{"compound": "F6MgZr", "space_group": "P4/mmm", "system": "P4/mmm order with 67% unlike pairs", "method": "MACE-MPA-0 (machine-learned potential)", "energy relative to the Fm-3m order [meV/atom]": 82.64}